Within r2SCAN meta-GGA, trigonal Ba2AsH [P-3m1] is found to have a volume of the conventional unit cell of 132.9 Å³, a number of atoms in the cell of 4 and a volume per atom of 33.23 Å³. Within WC, orthorhombic ordered Si0.5Sn0.5 [Pmma] is found to have a volume of the conventional unit cell (4 atoms) of 108.5 Å³. orthorhombic Zr5Nb3Pd2 [Amm2] was studied in DFT (PBEsol), where its volume of the conventional unit cell equals 380.9 Å³ and its number of atoms in the cell equals 20. Within HSE06 hybrid DFT, rhombohedral CuTaO3 [R-3c] is found to have a volume of the conventional unit cell (hexagonal axes, 30 atoms) of 331.5 Å³. Within MS2, Mo [Im-3m] is found to have a volume of the conventional unit cell of 30.96 Å³ and a number of atoms in the cell of 2. trigonal Pb2V2Te5 [P-3m1] was studied in rVV10, where its volume of the conventional unit cell (9 atoms) equals 273.3 Å³. orthorhombic AgB4Ge [Pmmm] was studied in MACE-MPA-0 (machine-learned potential), where its volume of the conventional unit cell equals 64.08 Å³ and its number of atoms in the cell equals 6. Within MACE-MPA-0 (machine-learned potential), R8 Si (remark: doubtful: this method may have relaxed the cell to another structure than the given one) is found to have a volume of the conventional unit cell (hexagonal axes) of 441.8 Å³ and a number of atoms in the cell of 24. trigonal Sn2Sc2Te5 [P-3m1] was studied in r2SCAN+rVV10, where its volume of the conventional unit cell (Z = 1) equals 279.5 Å³ and its volume per atom equals 31.05 Å³. orthorhombic MgCd3Te4 [Pmm2] was studied in PET-MAD-S 1.6 (machine-learned potential), where its volume of the conventional unit cell equals 278.2 Å³, its number of formula units Z equals 1 and its volume per atom equals 34.78 Å³. tetragonal BaSrTi2O6 [P4/mmm] was studied in r2SCAN meta-GGA, where its volume of the conventional unit cell (10 atoms) equals 123.3 Å³. Li4SnS4 [I41] was studied in r2SCAN meta-GGA, where its volume of the conventional unit cell (36 atoms) equals 797.8 Å³ and its volume per atom equals 22.16 Å³. rhombohedral PbB2SnO6 [R-3] was studied in HSE06 hybrid DFT, where its volume of the conventional unit cell (hexagonal axes) equals 365.3 Å³, its number of formula units Z equals 3 and its volume per atom equals 12.18 Å³. D022 NbPd3 [I4/mmm] was studied in PET-OMat-S (machine-learned potential), where its volume of the conventional unit cell (Z = 2) equals 125.3 Å³. Within SevenNet-0 (machine-learned potential), hexagonal TiPtAl [P63/mmc] is found to have a volume of the conventional unit cell of 92.90 Å³, a number of atoms in the cell of 6 and a volume per atom of 15.48 Å³. orthorhombic ScCoGe3 [Cmmm] was studied in r2SCAN meta-GGA, where its volume of the conventional unit cell equals 335.0 Å³ and its number of formula units Z equals 4. Within r2SCAN+rVV10, orthorhombic Ta6W5Al [Immm] is found to have a volume of the conventional unit cell (Z = 2) of 400.2 Å³. monoclinic InHf3Zr2N4 [Cm] was studied in r2SCAN meta-GGA, where its volume of the conventional unit cell (20 atoms) equals 287.7 Å³. olivine-type Cd2GeO4 was studied in HSE06 hybrid DFT, where its volume of the conventional unit cell (28 atoms) equals 386.7 Å³. monoclinic IrPd3Ni [Cm] was studied in MACE-MPA-0 (machine-learned potential), where its volume of the conventional unit cell (10 atoms) equals 143.3 Å³. MgNi2-type TaZn2 was studied in r2SCAN meta-GGA, where its volume of the conventional unit cell (24 atoms) equals 349.0 Å³. trigonal AgAlO2 [P3m1] was studied in DFT (PBEsol), where its volume of the conventional unit cell (4 atoms) equals 49.17 Å³ and its volume per atom equals 12.29 Å³. Within DFT-LDA, tetragonal Mo3Al5 [P4/mmm] is found to have a volume of the conventional unit cell of 117.4 Å³ and a number of formula units Z of 1. monoclinic NbVO5 [Cm] was studied in r2SCAN meta-GGA, where its volume of the conventional unit cell equals 182.9 Å³, its number of formula units Z equals 2 and its volume per atom equals 13.07 Å³. delafossite YCuO2 [R-3m] was studied in PET-MAD-S 1.6+D3(BJ) (machine-learned potential), where its volume of the conventional unit cell (hexagonal axes, Z = 3) equals 181.9 Å³. Within r2SCAN meta-GGA, cubic NpS2 [Fm-3m] is found to have a volume of the conventional unit cell of 273.7 Å³ and a number of formula units Z of 4. monoclinic MgInGaTe2Se2 [C2] was studied in r2SCAN meta-GGA, where its volume of the conventional unit cell (14 atoms) equals 429.1 Å³. Within r2SCAN meta-GGA, rhombohedral CaIn2TiO6 [R3] is found to have a volume of the conventional unit cell (hexagonal axes) of 373.5 Å³ and a number of formula units Z of 3. cubic Pd3Rh [Pm-3m] was studied in MACE-MPA-0 (machine-learned potential), where its volume of the conventional unit cell (Z = 1) equals 60.37 Å³ and its volume per atom equals 15.09 Å³. tetragonal LiBF4 [I41/amd] was studied in r2SCAN meta-GGA, where its volume of the conventional unit cell equals 228.2 Å³, its number of atoms in the cell equals 24 and its volume per atom equals 9.510 Å³. HfTiS3Se [P1] was studied in rev-vdW-DF2, where its volume of the conventional unit cell (6 atoms) equals 126.6 Å³ and its volume per atom equals 21.10 Å³. Within PET-OMAD-S (machine-learned potential), tetragonal BaRu2AsP [I4mm] is found to have a volume of the conventional unit cell of 200.1 Å³ and a number of formula units Z of 2.